{"compound": "tetragonal HfO2 (001)/orthorhombic Rb2PtS2 (001) stack, lattice match 2", "method": "r²SCAN+rVV10 with HSE06 band edges", "valence offset (film less substrate) [eV]": -5.32, "conduction offset (film less substrate) [eV]": -1.43}
{"compound": "cubic LaAlO3 (100)/tetragonal SnO (001) stack", "method": "r²SCAN+rVV10 with HSE06 band edges", "valence offset (film less substrate) [eV]": -3.23, "conduction offset (film less substrate) [eV]": 1.40}
{"compound": "rhombohedral Sr3V2O8 (01-12)/cubic CdF2 (110) stack", "method": "r²SCAN+rVV10 with HSE06 band edges", "valence offset (film less substrate) [eV]": 1.68, "conduction offset (film less substrate) [eV]": 1.69}
{"compound": "Fm-3m ThO2(110) on F-43m AlP(110)", "method": "r²SCAN+rVV10 with HSE06 band edges", "valence offset (film less substrate) [eV]": -3.05, "conduction offset (film less substrate) [eV]": 0.715}
{"compound": "cubic BaF2 (110)/cubic InP (110) stack", "method": "r²SCAN+rVV10 with HSE06 band edges", "valence offset (film less substrate) [eV]": -5.31, "conduction offset (film less substrate) [eV]": 2.14}
{"compound": "Pmc21 AlGaN2(010) [wurtzite (10-10)] on P42/mnm SnO2(110)", "method": "r²SCAN+rVV10 with HSE06 band edges", "valence offset (film less substrate) [eV]": 1.26, "conduction offset (film less substrate) [eV]": 2.79}
{"compound": "tetragonal Sr3Ti2O7 (001)/cubic InSb (110) stack", "method": "r²SCAN+rVV10 with HSE06 band edges", "valence offset (film less substrate) [eV]": -2.02, "conduction offset (film less substrate) [eV]": 1.35}
{"compound": "I41/amd HfSiO4(110) on R-3m KLaTe2(01-12)", "method": "r²SCAN+rVV10 with HSE06 band edges", "valence offset (film less substrate) [eV]": -3.69, "conduction offset (film less substrate) [eV]": 1.64}
{"compound": "cubic MgO (100)/orthorhombic SnS (100) stack", "method": "r²SCAN+rVV10 with HSE06 band edges", "valence offset (film less substrate) [eV]": -1.81, "conduction offset (film less substrate) [eV]": 3.65}
{"compound": "tetragonal Ba2SnO4 (001)/tetragonal SnO (001) stack", "method": "r²SCAN+rVV10 with HSE06 band edges", "valence offset (film less substrate) [eV]": -1.13, "conduction offset (film less substrate) [eV]": 3.05}
{"compound": "I-42d CuGaTe2(110) on I-42d AgInSe2(110)", "method": "r²SCAN+rVV10 with dielectric-dependent hybrid r²SCAN band edges", "remark": "not checked against measurements", "valence offset (film less substrate) [eV]": 0.88, "conduction offset (film less substrate) [eV]": 0.96}
{"compound": "tetragonal TlInTe2 (100)/monoclinic La2Si2O7 (100) stack", "method": "r²SCAN+rVV10 with HSE06 band edges", "valence offset (film less substrate) [eV]": 1.83, "conduction offset (film less substrate) [eV]": -4.20}
{"compound": "cubic PbSe (110)/cubic GaSb (110) stack", "method": "r²SCAN+rVV10 with HSE06 band edges", "valence offset (film less substrate) [eV]": -0.621, "conduction offset (film less substrate) [eV]": -0.925}
{"compound": "trigonal Te (10-10)/hexagonal BeO (11-20) stack", "method": "r²SCAN+rVV10 with HSE06 band edges", "valence offset (film less substrate) [eV]": 3.74, "conduction offset (film less substrate) [eV]": -5.44}
{"compound": "monoclinic AlWO4 (20-1)/tetragonal BaTiO3 (110) stack", "method": "r²SCAN+rVV10 with HSE06 band edges", "valence offset (film less substrate) [eV]": 0.258, "conduction offset (film less substrate) [eV]": -0.697}
{"compound": "P4/nmm LaSF(001) on Fd-3m Ge(100)", "method": "r²SCAN+rVV10 with HSE06 band edges", "valence offset (film less substrate) [eV]": -2.65, "conduction offset (film less substrate) [eV]": -0.97}